When Sc$_{3}$Pb [P6$_{3}$/mmc, hexagonal] is calculated with r2SCAN, the density of states within about 0.2 eV of the Fermi level is 1.784 states/eV per atom, the shear modulus (Hill average) is 31.78 GPa, the Young's modulus (Hill average) is 82.30 GPa, the elastic constant C11 is 98.45 GPa, the elastic constant C12 is 53.24 GPa and the elastic constant C13 is 46.61 GPa.
When BaZnIn3 [I-4m2] is calculated with HSE06, the density of states within about 0.2 eV of the Fermi level is 0.291 states/eV per atom.
When SrAl$_{2}$Y [Fm-3m, cubic] is calculated with TPSS, the density of states within about 0.2 eV of the Fermi level is 0.601 states/eV per atom and the mean Fermi velocity is 5.106 10⁵ m/s.
When tetragonal Sn₂Mn₂Y [I4/mmm] (at the lattice parameters of YMn₂Ge₂) is calculated with BEEF-vdW, the density of states within about 0.2 eV of the Fermi level is 0.562 states/eV per atom, the spin polarisation near the Fermi level is -27.77 % and the largest spin moment on one atom is 2.104 μB.